| formula | symmetry | case | method | remark | calculated electronic band gap [eV] |
|---|---|---|---|---|---|
| RbPaSe2Cl | P2_1/m | - | DFT-HSE06 | - | 2.34 |
| Fr3AmF8 | I4/mmm | - | DFT-HSE06 | - | 2.33 |
| SrMg2AsP | Cmmm | m/n superlattice, m = 1, n = 1 | B1WC | - | 1.22 |
| Ag2HgSnTeSe3 | Cm | - | DFT-HSE06 | - | 0.19 |
| Zr2IrAu | Amm2 | - | DFT-r2SCAN | - | 0.00 |
| CsTmSnCl6 | P312 | - | DFT-HSE06 | 4f levels left out | 4.80 |
| CuFe2Rh3S8 | R3m | - | DFT-r2SCAN | - | 0.33 |
| MgCdScN | P2/c | m/n superlattice, m = 2, n = 2 | DFT-HSE06 | - | 0.00 |
| RbAg3TiSe4 | P-43m | - | DFT-HSE06 | - | 2.14 |
| Li6ZnV3O3H6F23 | R3 | - | GW (G₀W₀@r²SCAN) | - | 8.36 |
| Ca3Cd4ZnO8 | C2/m | - | DFT-HSE06 | - | 2.44 |
| BaHgP | P6_3/mmc | - | rev-vdW-DF2 | - | 0.00 |
| TaNb3N5 | Cm | - | DFT-r2SCAN | - | 0.00 |
| Fe8Pt(100) surface | I4/mmm | slab thickness = 17.1 Å | HISS | - | 0.00 |
| LiGeSbF6 | P3 | - | DFT-HSE06 | - | 5.35 |
| Ba6SbTe2Br3 | C2/m | - | r²SCAN+rVV10 | - | 0.00 |
| Ta2Mo4Ga3C3 | C2/c | - | DFT-r2SCAN | - | 0.00 |
| Ga5Al2P3Sb4 | R3m | (0001) biaxial strain, ε = +1.5% | HSE12s+SOC | - | 0.00 |
| Cr4GeSiC2 | P-6m2 | - | DFT-r2SCAN | - | 0.00 |
| KClF2 | P63/mmc | - | GW (G₀W₀@PBE) | - | 7.82 |
| K3Pd3P2 | R-3m | - | DFT-r2SCAN | - | 0.00 |
| AgCu3O2 | P2 | in the unit cell of InCu3O2 | HSE12 | - | 1.97 |
| RuCo2Ni | Cm | +2.25% [100]/[010] shear strain | DFT-PBEsol | - | 0.00 |
| CoCu7 | Fmmm | - | PBEsol+DMFT | - | 0.00 |
| CaIrSn2 | Cmcm | +1.5% [010]/[001] shear strain | DFT-r2SCAN | - | 0.00 |
| C4H18Cl4MnN8O4 | P2_1/c | - | DFT-HSE06 | - | 4.72 |
| HfCuGe | P4/nmm | - | r²SCAN+SOC | - | 0.00 |
| Tb4As3 | I-43d | - | r²SCAN+rVV10 | 4f levels left out | 0.00 |
| SnGeO4 | P2/c | - | DD-PBE0 | - | 4.15 |
| CuInBr4 | C2/m | (100) biaxial strain, ε∥ = +2.4%, ε⊥ = 0 | GLLB-SC | - | 2.14 |
| Mg2LaPt2 | I4/mmm | - | DFT-HSE06 | - | 0.00 |
| Ni9PdPt2 | P4/mmm | - | DFT-HSE06 | - | 0.00 |